NbMnGa (Imma) by r2SCAN meta-GGA => resistivity times mean free path along worst axis 52.1 ×10⁻¹⁶ Ω m²
Ca2Pd3Sn2 (C2/m) by r2SCAN meta-GGA => resistivity times mean free path along worst axis 36.6 ×10⁻¹⁶ Ω m²
Zr2RuAl3 (R-3m) by r2SCAN meta-GGA => resistivity times mean free path along worst axis 15.6 ×10⁻¹⁶ Ω m²
Rb6Ag2O (P63mc) by r2SCAN meta-GGA => resistivity times mean free path along worst axis 69.2 ×10⁻¹⁶ Ω m²
Y3Ir2Ge3 (Cmcm) by r2SCAN meta-GGA => resistivity times mean free path along worst axis 35.9 ×10⁻¹⁶ Ω m²
Mn5Ga2Si (I4/mmm) by r2SCAN meta-GGA => resistivity times mean free path along worst axis 14.0 ×10⁻¹⁶ Ω m², spin polarisation of current 7 %
SrGaBi (Pnma) by r2SCAN+rVV10 => resistivity times mean free path along worst axis 473 ×10⁻¹⁶ Ω m²
CoPTe (Pmn21) by r2SCAN meta-GGA => resistivity times mean free path along worst axis 118 ×10⁻¹⁶ Ω m²
La5Ge3F (I4/mcm) by r2SCAN meta-GGA => resistivity times mean free path along worst axis 60.5 ×10⁻¹⁶ Ω m², spin polarisation of current 41 %
Sr3CuSn3 (C2/m) by r2SCAN meta-GGA => resistivity times mean free path along worst axis 73.5 ×10⁻¹⁶ Ω m²
TiVAl2 (P4/mmm) by r2SCAN meta-GGA => resistivity times mean free path along worst axis 17.5 ×10⁻¹⁶ Ω m²
Ca4YPt5 (P4/mmm) by r2SCAN meta-GGA => resistivity times mean free path along worst axis 25.7 ×10⁻¹⁶ Ω m²